Simulation summary

| Crystal | Symmetry | Theory | Plasma energy along the a direction [eV] | b-axis plasma energy ħω_p [eV] | Plasma frequency for light polarized along c [eV] | Intraband plasma frequency maximised over crystal directions [eV] |
|---|---|---|---|---|---|---|
| Ba5SbTe2I2 | C2/m | r²SCAN+rVV10 | 2.22 | 2.44 | 2.23 | 2.44 |